Simulation summary

r2SCAN meta-GGA run on gallium nitride (GaN), Mg_Ga-Mg_Ga pair finished: (2−/−) charge transition level above the VBM = 0.51 eV
r2SCAN+SOC run on GeS in P21/m, holes (remark: The undoped crystal's own electrons and holes change the coefficient by 10 μV/K or more up to 10¹⁹ per cm³ at 600 K and up to 10¹⁹ at 900 K, and the second set's often at heavier doping and lower temperature too. Those values hang on the gap, and on giving electrons and holes the same relaxation time. r2SCAN usually makes a gap too narrow. HSE06 gives these bands a gap of 0.47 eV) finished: thermoelectric power at 600 K and a carrier density of 1e+18 cm⁻³ = 99 uV/K, thermoelectric power at 600 K and a carrier density of 1e+19 cm⁻³ = 263 uV/K, thermoelectric power at 600 K and a carrier density of 1e+20 cm⁻³ = 132 uV/K, thermoelectric power at 600 K and a carrier density of 1e+21 cm⁻³ = 102 uV/K
r2SCAN with HSE06 band edges run on BaPd(SO4)2 in C2/m, monoclinic, v_Ba center, at the chemical potential limit most favorable to the defect (remark: further charges may be stable) finished: formation energy E_f of the defect with charge -1 for a Fermi level at the top of the valence band = 2.53 eV, formation energy E_f of the defect with charge -2 for a Fermi level at the top of the valence band = 4.77 eV
G0W0+BSE run on ruthenium tetroxide (RuO4) in C2/c, monoclinic, -1% isotropic strain within the (100) plane finished: lowest optically allowed excitonic transition energy = 3.744 eV
r2SCAN+rVV10 with HSE06 band edges run on cubic ZnS(110) covered by TiSi2(021) (Cmcm) (remark: this method failed a lab check: a barrier's change between two metals on one substrate) finished: electron injection barrier = 1.14 eV, hole injection barrier = 2.27 eV
r2SCAN meta-GGA run on Mg5TiIr6 in Immm, orthorhombic finished: wavelength of the dip in R(λ) = 670 nm, reflectance at the dip = 48 %
r2SCAN+rVV10 shifted to the HSE06 gap run on K4CuAuSb2 in C2/m, monoclinic finished: refractive index in the long-wavelength limit = 2.66, optical dielectric constant = 7.06, index of refraction n for 589 nm light = 3.39, long-wavelength birefringence = 0.636, birefringence Δn at 589 nm = 1.180, photon energy at which the direct absorption coefficient reaches 1 μm⁻¹ = 2.06 eV
r2SCAN+rVV10 run on Sr2Bi2S5 in P-3m1, trigonal finished: bulk modulus B = 37.9 GPa